Simulation summary

According to r2SCAN+U, Ca2FeAl2HSi4BO16 in P-1 has a principal EFG component V$_{zz}$ at the Fe site of 16.8 ×10²¹ V/m², an electric field gradient asymmetry η at the iron nucleus of 0.31, a principal EFG component V$_{zz}$ at the H site of 3.71 ×10²¹ V/m², an electric field gradient asymmetry η at the hydrogen nucleus of 0.01, an absolute value of eQV_zz/h at the hydrogen nucleus of 0.256 MHz and a highest-frequency H NQR line of 0.193 MHz.
According to r2SCAN, CsBeAsO$_4$ in Pna2$_1$, #33 has a principal EFG component V$_{zz}$ at the Cs site of 10.4 ×10²¹ V/m², an electric field gradient asymmetry η at the cesium nucleus of 0.92, an absolute value of eQV_zz/h at the cesium nucleus of 0.863 MHz, a highest-frequency Cs NQR line of 0.168 MHz, a principal EFG component V$_{zz}$ at the Be site of -0.081 ×10²¹ V/m² and an electric field gradient asymmetry η at the beryllium nucleus of 0.98.
According to r2SCAN, Sr$_4$PbPt$_4$O$_{11}$ in P$\bar{1}$, #2 has a principal EFG component V$_{zz}$ at the Pb site of -30.6 ×10²¹ V/m² and an electric field gradient asymmetry η at the lead nucleus of 0.52.
At the r2SCAN+rVV10 level, C$_{12}$H$_{16}$MgO$_8$ in P2$_1$/c, #14 shows a principal EFG component V$_{zz}$ at the Mg site of -1.06 ×10²¹ V/m², an electric field gradient asymmetry η at the magnesium nucleus of 0.26, an absolute value of eQV_zz/h at the magnesium nucleus of 5.09 MHz and a highest-frequency Mg NQR line of 1.51 MHz.
According to r2SCAN, Y2Hf2O5Se2 in I4/mmm has a principal EFG component V$_{zz}$ at the Y site of 3.06 ×10²¹ V/m², an electric field gradient asymmetry η at the yttrium nucleus of 0.00, a principal EFG component V$_{zz}$ at the Hf site of 13.1 ×10²¹ V/m², an electric field gradient asymmetry η at the hafnium nucleus of 0.00, an absolute value of eQV_zz/h at the hafnium nucleus of 1064 MHz and a highest-frequency Hf NQR line of 228 MHz.
According to r2SCAN, Zr$_3$NiIr$_2$ZnGa$_2$ in Amm2, #38 has a principal EFG component V$_{zz}$ at the Ni site of 3.58 ×10²¹ V/m², an electric field gradient asymmetry η at the nickel nucleus of 0.60, an absolute value of eQV_zz/h at the nickel nucleus of 14.0 MHz, a highest-frequency Ni NQR line of 7.42 MHz, a principal EFG component V$_{zz}$ at the Zn site of 1.97 ×10²¹ V/m² and an electric field gradient asymmetry η at the zinc nucleus of 0.38.
At the r2SCAN level, Y10Si6B in P-31m shows a principal EFG component V$_{zz}$ at the Si site of 3.14 ×10²¹ V/m² and an electric field gradient asymmetry η at the silicon nucleus of 0.03.
At the r2SCAN level, CdZn(SCN)$_4$ in I$\bar{4}$, #82 shows a principal EFG component V$_{zz}$ at the S site of 20.9 ×10²¹ V/m², an electric field gradient asymmetry η at the sulfur nucleus of 0.51, an absolute value of eQV_zz/h at the sulfur nucleus of 35.0 MHz and a highest-frequency S NQR line of 18.3 MHz.
According to r2SCAN, GaAm$_3$O$_6$ in Cmc2$_1$, #36 has a principal EFG component V$_{zz}$ at the Ga site of -4.64 ×10²¹ V/m², an electric field gradient asymmetry η at the gallium nucleus of 0.83, an absolute value of eQV_zz/h at the gallium nucleus of 19.2 MHz and a highest-frequency Ga NQR line of 10.6 MHz.
At the r2SCAN level, YPd$_4$Zn$_8$ in I4/mmm, #139 shows a principal EFG component V$_{zz}$ at the Y site of 5.44 ×10²¹ V/m², an electric field gradient asymmetry η at the yttrium nucleus of 0.00, a principal EFG component V$_{zz}$ at the Pd site of -6.39 ×10²¹ V/m², an electric field gradient asymmetry η at the palladium nucleus of 0.34, an absolute value of eQV_zz/h at the palladium nucleus of 102 MHz and a highest-frequency Pd NQR line of 29.9 MHz.
According to r2SCAN, FeCoRhIr in Pmmm has a principal EFG component V$_{zz}$ at the Fe site of 2.10 ×10²¹ V/m², an electric field gradient asymmetry η at the iron nucleus of 0.66, a principal EFG component V$_{zz}$ at the Co site of 8.47 ×10²¹ V/m², an electric field gradient asymmetry η at the cobalt nucleus of 0.99, an absolute value of eQV_zz/h at the cobalt nucleus of 86.1 MHz and a highest-frequency Co NQR line of 16.5 MHz.
According to r2SCAN, Cr$_4$Mn$_2$Zn$_3$C$_3$ in C2/c, #15 has a principal EFG component V$_{zz}$ at the Mn site of 2.32 ×10²¹ V/m², an electric field gradient asymmetry η at the manganese nucleus of 0.61, an absolute value of eQV_zz/h at the manganese nucleus of 18.5 MHz and a highest-frequency Mn NQR line of 5.23 MHz.
According to r2SCAN, BaFeRuAs$_2$ in I$\bar{4}$m2, #119 has a principal EFG component V$_{zz}$ at the Ru site of 1.49 ×10²¹ V/m², an electric field gradient asymmetry η at the ruthenium nucleus of 0.03, an absolute value of eQV_zz/h at the ruthenium nucleus of 16.5 MHz, a highest-frequency Ru NQR line of 4.96 MHz, a principal EFG component V$_{zz}$ at the As site of 1.39 ×10²¹ V/m² and an electric field gradient asymmetry η at the arsenic nucleus of 0.95.
At the r2SCAN+U level, CsLiPuBr5 in C2/c shows a principal EFG component V$_{zz}$ at the Cs site of 7.02 ×10²¹ V/m², an electric field gradient asymmetry η at the cesium nucleus of 0.12, an absolute value of eQV_zz/h at the cesium nucleus of 0.582 MHz, a highest-frequency Cs NQR line of 0.125 MHz, a principal EFG component V$_{zz}$ at the Li site of -0.026 ×10²¹ V/m² and an electric field gradient asymmetry η at the lithium nucleus of 0.58.
At the r2SCAN+U level, Bi$_4$MnFe$_3$O$_{12}$ in P1, #1 shows a principal EFG component V$_{zz}$ at the Mn site of -4.25 ×10²¹ V/m², an electric field gradient asymmetry η at the manganese nucleus of 0.24, an absolute value of eQV_zz/h at the manganese nucleus of 33.9 MHz and a highest-frequency Mn NQR line of 10.0 MHz.
At the r2SCAN+rVV10 level, SrCaSn$_2$S$_4$ in P2/m, #10 shows a principal EFG component V$_{zz}$ at the Sr site of -0.72 ×10²¹ V/m², an electric field gradient asymmetry η at the strontium nucleus of 0.32, an absolute value of eQV_zz/h at the strontium nucleus of 5.29 MHz, a highest-frequency Sr NQR line of 0.875 MHz, a principal EFG component V$_{zz}$ at the Ca site of 0.25 ×10²¹ V/m² and an electric field gradient asymmetry η at the calcium nucleus of 0.57.
According to r2SCAN+U, CrIrO4 in P2/c has a principal EFG component V$_{zz}$ at the Cr site of 1.81 ×10²¹ V/m², an electric field gradient asymmetry η at the chromium nucleus of 0.95, an absolute value of eQV_zz/h at the chromium nucleus of 6.57 MHz and a highest-frequency Cr NQR line of 3.75 MHz.
According to r2SCAN+U, MnNpO4 in Cmmm has a principal EFG component V$_{zz}$ at the Mn site of -3.58 ×10²¹ V/m², an electric field gradient asymmetry η at the manganese nucleus of 0.86, an absolute value of eQV_zz/h at the manganese nucleus of 28.6 MHz and a highest-frequency Mn NQR line of 7.73 MHz.
At the r2SCAN level, YNiCu$_2$Ga in Imm2, #44 shows a principal EFG component V$_{zz}$ at the Ga site of -3.19 ×10²¹ V/m², an electric field gradient asymmetry η at the gallium nucleus of 0.78, an absolute value of eQV_zz/h at the gallium nucleus of 13.2 MHz and a highest-frequency Ga NQR line of 7.24 MHz.
At the r2SCAN level, FePd$_5$Pt$_6$ in Immm, #71 shows a principal EFG component V$_{zz}$ at the Fe site of -0.93 ×10²¹ V/m² and an electric field gradient asymmetry η at the iron nucleus of 0.35.
At the r2SCAN+rVV10 level, BaCaMnS$_3$ in Cmcm, #63 shows a principal EFG component V$_{zz}$ at the Ba site of -1.60 ×10²¹ V/m², an electric field gradient asymmetry η at the barium nucleus of 0.78, an absolute value of eQV_zz/h at the barium nucleus of 9.16 MHz, a highest-frequency Ba NQR line of 5.02 MHz, a principal EFG component V$_{zz}$ at the Ca site of 0.55 ×10²¹ V/m² and an electric field gradient asymmetry η at the calcium nucleus of 0.17.
According to r2SCAN+U, InCrVF$_6$ in P312, #149 has a principal EFG component V$_{zz}$ at the F site of 6.78 ×10²¹ V/m² and an electric field gradient asymmetry η at the fluorine nucleus of 0.99.
According to r2SCAN+rVV10, C14H10ClN3S in P-1 has a principal EFG component V$_{zz}$ at the S site of 22.5 ×10²¹ V/m², an electric field gradient asymmetry η at the sulfur nucleus of 0.38, an absolute value of eQV_zz/h at the sulfur nucleus of 37.7 MHz, a highest-frequency S NQR line of 19.3 MHz, a principal EFG component V$_{zz}$ at the Cl site of 35.3 ×10²¹ V/m² and an electric field gradient asymmetry η at the chlorine nucleus of 0.13.
At the r2SCAN level, BaPdAlSi2 in I-4m2 shows a principal EFG component V$_{zz}$ at the Ba site of 0.72 ×10²¹ V/m², an electric field gradient asymmetry η at the barium nucleus of 0.00, an absolute value of eQV_zz/h at the barium nucleus of 4.09 MHz, a highest-frequency Ba NQR line of 2.04 MHz, a principal EFG component V$_{zz}$ at the Pd site of -2.83 ×10²¹ V/m² and an electric field gradient asymmetry η at the palladium nucleus of 0.00.